First-principles data

| Compound | Method | Work of separation [J/m²] | Shortest distance across [Å] | Interface dipole [eV] |
|---|---|---|---|---|
| film of PbSe (110) on Dy$_{2}$O$_{3}$ (110) | r2SCAN+rVV10 | 0.79 | 2.25 | 1.15 |
| Fm-3m BaO(100) on Cmcm InVO4(011) | r2SCAN+rVV10 | 0.592 | 2.67 | -1.88 |